According to r2SCAN, cubic Sr2ZrPbO6 (strontium zirconium lead oxide) (Fm-3m, no. 225) has a volume of the unit cell of 587.6 Å³, a number of formula units Z of 4 and a volume per atom of 14.69 Å³.
At the PET-OMat-S (machine-learned potential) level, tetragonal intermetallic HfNb2In (P4/mmm, no. 123) shows a volume of the unit cell (4 atoms) of 79.45 Å³ and a volume per atom of 19.86 Å³.
At the r²SCAN+U+rVV10 level, tetragonal Tl2VBr5Cl (I4mm, no. 107) shows a volume of the unit cell (18 atoms) of 513.2 Å³.
According to r²SCAN+rVV10, monoclinic NaBePdBr5 (sodium beryllium palladium bromide) (Pm, no. 6) has a volume of the unit cell (Z = 1) of 211.4 Å³.
According to r²SCAN+U, Ag6Mo2O9 (R-3m) has a volume of the unit cell (hexagonal axes, Z = 3) of 772.6 Å³ and a volume per atom of 15.15 Å³.
At the HSE06 level, tetragonal DyCoSi (dysprosium cobalt silicide) (P4/nmm, no. 129) shows a volume of the unit cell of 103.2 Å³ and a number of atoms in the cell of 6.
At the optB86b-vdW level, orthorhombic intermetallic MgIrSn2 (Cmcm, no. 63) shows a volume of the unit cell of 328.5 Å³ and a number of formula units Z of 4.
At the PET-MAD-S 1.6 (machine-learned potential) level, cubic BeZn3S4 (beryllium zinc sulfide) (P-43m, no. 215) shows a volume of the unit cell (8 atoms) of 145.4 Å³.
At the PBEsol level, Mo5Ru2 (C2/m) shows a volume of the unit cell (Z = 2) of 208.6 Å³.
At the PBEsol level, In2SiBi2 (C2/m) shows a volume of the unit cell (Z = 4) of 548.8 Å³.
According to r2SCAN, orthorhombic HfRh8Sb2 (hafnium rhodium antimonide) (Immm, no. 71) has a volume of the unit cell of 351.8 Å³ and a number of atoms in the cell of 22.
At the LDA level, ZrS2 (P-3m1) shows a volume of the unit cell of 62.78 Å³ and a number of atoms in the cell of 3.